First-principles data

YScCl<sub>6</sub> in R3 by G0W0 with the Bethe-Salpeter equation (from r2SCAN) -> energy of the lowest direct exciton by G0W0 and the Bethe-Salpeter equation 5.62 eV, calculated binding energy of the exciton that the optical gap counts 1.73 eV